First-principles data

alpha-AgGaO2 in R-3m, -3% uniaxial strain along [0001] by GGA-PBEsol => lowest optical phonon at the zone centre (negative if imaginary) 82.74 cm⁻¹
CdMgSSe in Pna21, No. 33 by r2SCAN meta-GGA => formation energy -1.2 eV per atom
La2Pd5Zn5 in Pmmm, No. 47 by r2SCAN meta-GGA => formation energy -0.7 eV per atom
C2H3K2O5P in P21/c, No. 14 by r²SCAN+rVV10 => bulk over shear modulus 1.90, longitudinal sound speed 4.46 km/s, transverse sound speed 2.48 km/s, mean sound speed 2.76 km/s, Debye temperature 359 K, minimum lattice thermal conductivity 1.0 W/(m K)
Mo2N3 in Cmc21, double counting: following, bands: r2scan, kelvin: 600 by r²SCAN+DMFT at 600 K => magnetic ions' share of the states at the poorer edge of the gap by DMFT, taken as 0 if there is no gap or a wide band sets it 0.00 %
AgSbYb in Pnma, No. 62 by r2SCAN meta-GGA => interband ε2 (3 eV) 17, interband ε2 (5 eV) 6.4
CuB2C8N8 in C2/m by HSE06 hybrid DFT => sizes of the largest moments within atomic spheres (Cu) 0.80 μB
Fe4O12P3 in Cc, No. 9 by HSE06 hybrid DFT => computed band gap 1.3 eV
C5H5Cs in Pnma, holes by HSE06+SOC (remark: The holes are so heavy that they may hop rather than move in bands, which the calculation assumes) => Seebeck coefficient at 300 K (doping 1e+18 per cm³) 800 μV/K, Seebeck coefficient at 300 K (doping 1e+19 per cm³) 602 μV/K, Seebeck coefficient at 300 K (doping 1e+20 per cm³) 403 μV/K, Seebeck coefficient at 300 K (doping 1e+21 per cm³) 204 μV/K
amorphous aluminum-oxygen (40 at.% Al and 60 at.% O), Ni(i) defect, arithmetic mean over sites by HSE06 hybrid DFT (remark: this method failed its lab check; a learned potential made the glass; often metastable) => transition level above valence band (+3/+2) -0.06 eV, transition level below conduction band (+3/+2) 5.52 eV
Fe2OF3 in Cmcm by r²SCAN+U => volume 12 Å³ per atom
FePaTcO6 in P-31c by r2SCAN meta-GGA => Curie temperature 553 K, mean field temperature 768 K, Curie Weiss temperature -663 K, magnon bandwidth 165 meV, spin wave stiffness 976 meV Å², exchange stiffness 7.2 pJ/m